First-principles data

Compound; Space group; Theory; Net magnetic moment [μB per formula unit]
alpha-GeSe; Pnma; vdW-DF-cx; 0.00
Ta2LiS4; #164; r2SCAN+rVV10; 0.00
Co2Pt; Immm; DFT-r2SCAN; 4.34
AlLi2NaH6; #146; DFT-r2SCAN; 0.00